When conduction electrons in HgCd2O3 (mercury cadmium oxide) (Imm2) is calculated with HSE06+SOC, the Seebeck coefficient at 600 K and a carrier concentration of 1e+18 cm⁻³ is -197 μV/K, the Seebeck coefficient at 600 K and a carrier concentration of 1e+19 cm⁻³ is -115 μV/K and the Seebeck coefficient at 600 K and a carrier concentration of 1e+20 cm⁻³ is -48 μV/K.